Q: What does r²SCAN give for TaNbNi2B2 (space group Amm2)?
A: The theoretical E_g^SOC is 0.00 eV.

Q: What does r²SCAN give for NaHg6In (space group Cmmm)?
A: The theoretical E_g^SOC is 0.00 eV.

Task: estimate the r²SCAN result for TaCo2Pd (space group P4/mmm).
Answer: theoretical E_g^SOC 0.00 eV

Q: What does HSE give for TlDy4In3Se8 (space group R-3m) (remark: 4f levels left out)?
A: The theoretical E_g^SOC is 1.20 eV.

Q: What does r2SCAN+rVV10 give for CsAgPb2Cl7 (space group I-4m2)?
A: The theoretical E_g^SOC is 0.00 eV.

Q: What does r²SCAN give for Zr6PtGe2 (space group P-62m)?
A: The theoretical E_g^SOC is 0.00 eV.

Q: What does HSE give for a random alloy of Cu2CdGeTe3.6Se0.4 (space group I-42m)?
A: The theoretical E_g^SOC is 0.53 eV, the theoretical band gap bowing parameter is 0.38 eV and the bowing parameter with spin-orbit coupling is 0.67 eV.

Q: What does r²SCAN give for Mg2In3Bi (space group P-1)?
A: The theoretical E_g^SOC is 0.00 eV.

Q: What does r²SCAN give for Mg2IrCu (space group P4/mmm)?
A: The theoretical E_g^SOC is 0.00 eV.

Task: estimate the r²SCAN result for Y2Au3Zn4Ga (space group P-4m2).
Answer: theoretical E_g^SOC 0.00 eV

Task: estimate the r²SCAN result for Ta4ZnGe (space group P4/mcc).
Answer: theoretical E_g^SOC 0.00 eV

Task: estimate the r2SCAN+U result for Cu5SnO4(BO3)2 (space group P21/c).
Answer: theoretical E_g^SOC 1.77 eV

Q: What does HSE give for GeTeSe (space group Pmm2)?
A: The theoretical E_g^SOC is 0.00 eV.

Task: estimate the r²SCAN result for Ir3Sn2Ge2 (space group C2/m).
Answer: theoretical E_g^SOC 0.00 eV

Task: estimate the r²SCAN result for Mn3IrSi (space group P213).
Answer: theoretical E_g^SOC 0.00 eV

Task: estimate the r2SCAN+rVV10 result for La4GeTe2Se (space group P2/m).
Answer: theoretical E_g^SOC 0.00 eV

Q: What does HSE give for Ba8AsP3Cl4 (space group R-3m)?
A: The theoretical E_g^SOC is 1.73 eV.

Q: What does HSE give for a randomly mixed alloy of MgSixGe1−xP2 (x = 0.25) (space group I-42d)?
A: The theoretical E_g^SOC is 2.07 eV and the theoretical band gap bowing parameter is 0.06 eV.

Task: estimate the r²SCAN result for VAu3Al (space group P-1).
Answer: theoretical E_g^SOC 0.00 eV

Task: estimate the r²SCAN result for Nb2PdTe4 (space group C2/m).
Answer: theoretical E_g^SOC 0.00 eV

Q: What does r²SCAN give for UTaB4 (space group P6/mmm)?
A: The theoretical E_g^SOC is 0.00 eV.

Task: estimate the HSE result for a randomly mixed alloy of CaAl2Ga2O7 (space group C2/c).
Answer: theoretical E_g^SOC 5.06 eV and theoretical band gap bowing parameter 0.38 eV

Task: estimate the r²SCAN result for La2Rh4IrB4 (space group Fmmm).
Answer: theoretical E_g^SOC 0.00 eV

Task: estimate the HSE result for a randomly mixed alloy of CuAlxB1−xSe2 (x = 0.107) (space group I-42d).
Answer: theoretical E_g^SOC 2.43 eV

Task: estimate the r²SCAN result for CoNi2Pt (space group Cm).
Answer: theoretical E_g^SOC 0.00 eV

Task: estimate the r²SCAN result for La4AuN2 (space group Cmcm).
Answer: theoretical E_g^SOC 0.00 eV

Q: What does r²SCAN give for Pd2Pt5Cu2 (space group C2/m)?
A: The theoretical E_g^SOC is 0.00 eV.

Task: estimate the r²SCAN result for Sc2PtAu (space group Pmc21).
Answer: theoretical E_g^SOC 0.00 eV

Task: estimate the HSE result for MgAl10O16 (space group R3m).
Answer: theoretical E_g^SOC 6.57 eV

Q: What does r2SCAN+rVV10 give for Ti3SbS8 (space group R-3m)?
A: The theoretical E_g^SOC is 0.00 eV.

Q: What does r²SCAN give for Ca3Pt4Si4 (space group Immm)?
A: The theoretical E_g^SOC is 0.00 eV.

Task: estimate the r²SCAN result for Sc6AuAl5 (space group Cmmm).
Answer: theoretical E_g^SOC 0.00 eV